{"formula": "V3Fe5CuGe", "sg": "R3m", "xc": "r²SCAN", "volume of the unit cell (hexagonal axes) [Å³]": 370.2, "number of formula units Z": 3}
{"formula": "CrFeAs", "sg": "P-62m", "xc": "SevenNet-0 (machine-learned potential)", "remark": "not the ground state", "cell volume (Z = 3) [Å³]": 117.4}
{"formula": "LaPtIn", "sg": "P-62m", "xc": "GGA-PBE", "unit cell volume [Å³]": 219.1, "number of formula units Z": 3, "volume per atom [Å³]": 24.35}
{"formula": "cubic perovskite PbTiO3", "xc": "r2SCAN+rVV10", "volume of the unit cell [Å³]": 60.40, "number of atoms in the cell": 5, "volume per atom [Å³]": 12.08}